SrYAgSeS2 [Cmcm]; r²SCAN; Ag 4d electron count per atom (filled states) 9.7; occupied Ag 4d band centre relative to the VBM -4.00 eV; Y 4d electron count per atom (filled states) 1.8; Se 4p electron count per atom (filled states) 5.0; occupied Se 4p band centre relative to the VBM -2.41 eV; S 3p electron count per atom (filled states) 5.0
FrReBr6 [C2/c]; r²SCAN+rVV10; Re 5d electron count per atom (filled states) 5.1; Re 5d-band center vs. E_F (occupied states) -3.33 eV; Br 4p electron count per atom (filled states) 5.3; Br 4p-band center vs. E_F (occupied states) -2.22 eV
NaBa4Pu3O12 [C2/m]; r²SCAN+U; O 2p electron count per atom (filled states) 4.8; occupied O 2p band centre relative to the VBM -2.83 eV
Ti4SnBi [C2/m]; r²SCAN; Ti 3d electron count per atom (filled states) 3.0; Ti 3d-band center vs. E_F (occupied states) -1.22 eV; Sn 5s electron count per atom (filled states) 1.4; Sn 5s-band center vs. E_F (occupied states) -7.97 eV; Sn 5p electron count per atom (filled states) 3.1; Sn 5p-band center vs. E_F (occupied states) -2.93 eV
Zr2GaAl2 [Fdd2]; r²SCAN; Zr 4d electron count per atom (filled states) 3.2; Zr 4d-band center vs. E_F (occupied states) -1.56 eV; Ga 4s electron count per atom (filled states) 1.0; Ga 4s-band center vs. E_F (occupied states) -6.71 eV; Ga 4p electron count per atom (filled states) 2.3; Ga 4p-band center vs. E_F (occupied states) -3.05 eV
NH4NO3-II; r²SCAN+rVV10; N 2p electron count per atom (filled states) 3.0; occupied N 2p band centre relative to the VBM -7.37 eV; H 1s electron count per atom (filled states) 0.5; occupied H 1s band centre relative to the VBM -7.51 eV; O 2p electron count per atom (filled states) 4.5; occupied O 2p band centre relative to the VBM -3.09 eV
C16H17BrO4 [P2_1]; r²SCAN+rVV10; C 2p electron count per atom (filled states) 2.7; occupied C 2p band centre relative to the VBM -4.93 eV; H 1s electron count per atom (filled states) 0.7; occupied H 1s band centre relative to the VBM -5.22 eV; O 2p electron count per atom (filled states) 4.5; occupied O 2p band centre relative to the VBM -4.00 eV
Co3Si [Pnma]; r²SCAN; Co 3d electron count per atom (filled states) 7.9; Co 3d-band center vs. E_F (occupied states) -2.30 eV; Si 3p electron count per atom (filled states) 3.0; Si 3p-band center vs. E_F (occupied states) -4.95 eV
C13H9IN2O2 [P-1]; r²SCAN+rVV10; N 2p electron count per atom (filled states) 2.7; occupied N 2p band centre relative to the VBM -5.34 eV; I 5p electron count per atom (filled states) 4.9; occupied I 5p band centre relative to the VBM -1.45 eV
Sc2Mg3Zn2 [Cmmm]; r²SCAN; Sc 3d electron count per atom (filled states) 2.2; Sc 3d-band center vs. E_F (occupied states) -1.30 eV; Zn 3d electron count per atom (filled states) 9.9; Zn 3d-band center vs. E_F (occupied states) -7.29 eV
Zn2P2Se6 [C2/m]; r²SCAN+rVV10; Zn 3d electron count per atom (filled states) 10; occupied Zn 3d band centre relative to the VBM -6.66 eV; P 3p electron count per atom (filled states) 3.0; Se 4p electron count per atom (filled states) 4.6; occupied Se 4p band centre relative to the VBM -2.75 eV
HfZrRh2Cu2In2 [P-4m2]; r²SCAN; Cu 3d electron count per atom (filled states) 9.7; Cu 3d-band center vs. E_F (occupied states) -3.41 eV; In 5s electron count per atom (filled states) 1.1; In 5s-band center vs. E_F (occupied states) -6.64 eV; In 5p electron count per atom (filled states) 2.5; In 5p-band center vs. E_F (occupied states) -3.16 eV